Simulation summary

When p-type carriers in monoclinic BiScO4 [P2/c] is calculated with r2SCAN with spin–orbit coupling, the thermopower at 600 K for a doping level of 1e+18 cm⁻³ is 816 μV/K, the thermopower at 600 K for a doping level of 1e+19 cm⁻³ is 618 μV/K, the thermopower at 600 K for a doping level of 1e+20 cm⁻³ is 420 μV/K and the thermopower at 600 K for a doping level of 1e+21 cm⁻³ is 227 μV/K. When orthorhombic La3Pt3Si7 [Amm2] is calculated with r²SCAN, the mean ε2 over 800–2500 nm (interband only, no Drude term) is 35. We ran r²SCAN on BaSc(BO3)2 [R-3] (remark: has imaginary modes; may be too low, without LO-TO splitting) and found that its ω_max is 1271 cm^-1. When cubic In2V2O7 [Fd-3m] is calculated with HSE, the magnitude of the largest V magnetic moment within atomic spheres is 0.81 μ_B. We ran DD-RSH-CAM on a vacant fluorine site (Va_{F}) in orthorhombic Ba3Al2F12 [Pnnm] (Wyckoff position 4g (0.04, 0.86, 0)) and found that its (+/0) thermodynamic transition level above the valence band edge is 9.76 eV, its (+/0) thermodynamic transition level below the conduction band edge is 3.24 eV, its (0/−) thermodynamic transition level above the valence band edge is 11.16 eV and its (0/−) thermodynamic transition level below the conduction band edge is 1.83 eV. When monoclinic B2Al2PSb2As [C2] is calculated with PET-OMAD-S (machine-learned potential), the lowest q = 0 optical phonon frequency ν_opt (minus sign if imaginary) is 100.7 cm^-1. When trigonal Zr2Rh3Cu [P-3m1] is calculated with r²SCAN, the elastic stiffness C11 is 276 GPa, the elastic stiffness C12 is 165 GPa, the elastic stiffness C13 is 126 GPa, the elastic stiffness C33 is 308 GPa, the elastic stiffness C44 is 17.7 GPa and the elastic stiffness C14 is -25.5 GPa. We ran r²SCAN on Sc2PdGa [P4/mmm] and found that its hyperbolic window width is 0.00 eV and its mean ε2 over 800–2500 nm (interband only, no Drude term) is 35. We ran r²SCAN on Ba2Fe4CP3 [Amm2] and found that its EFG Vzz (Fe) is 2.49 ×10²¹ V/m², its EFG asymmetry parameter η at the Fe site is 0.25, its EFG Vzz (C) is 2.22 ×10²¹ V/m² and its EFG asymmetry parameter η at the C site is 0.15. We ran r2SCAN+rVV10 on triclinic C19H12BrN [P-1] and found that its Br quadrupolar coupling magnitude is 542 MHz and its highest NQR transition frequency for Br is 271 MHz. We ran r²SCAN on orthorhombic Mg3GaSn4 [Pmmm] and found that its longest Ga–neighbour distance in the first coordination sphere is 3.232 Å. When amorphous Ni–Ta–B–P (44 at.% Ni, 31 at.% Ta, 18 at.% B and 7 at.% P) is calculated with r²SCAN (remark: a learned potential made the glass; this method failed its lab check), the thermal conductivity k at 300 K is 4.33 W/m-K, the κel(300 K) is 3.83 W/m-K and the κ_lat at T = 300 K is 0.50 W/m-K.